Calculated properties

formula, symmetry, functional, theoretical density from the RPA equilibrium volume [g/cm3], expt.
delta-aluminium hydroxide, -, derived from the RPA on the volume (on r2SCAN's orbitals), 2.702, "Al(OH)3 (phase not stated): density 2.42 g/cm³ (298 K, monoclinic)"
AlFe4Ge, "C2/m, no. 12", derived from the RPA on the volume (on r2SCAN's orbitals), 7.09, -